Simulation summary

Sr6Mg5In (Cmmm) was studied in DFT (r2SCAN), where its unscreened Drude plasma energy equals 3.32 eV, its unscreened plasma energy (minimum over polarisation directions) equals 3.24 eV, its lowest volume plasmon energy Ep equals 9.44 eV, its quasi-static Q_LSPR (−ε1/ε2) at 633 nm equals 0.48, its solar-weighted absorptance of an optically thick sample equals 35 % and its visible light transmittance of a 10 nm film equals 38 %.
Within DFT (r2SCAN), Hf2PbC MAX phase ((0001)-plane biaxial strain: +1.5%) is found to have a lowest q = 0 optical phonon frequency ν_opt (minus sign if imaginary) of 44.82 1/cm.
Within r2SCAN+D3(BJ), CClF3 (Cmc21) is found to have a theoretical Eg of 7.18 eV.
Li3Mg4Ni (P4/mmm) was studied in DFT (r2SCAN), where its E_f equals -0.05 eV per atom.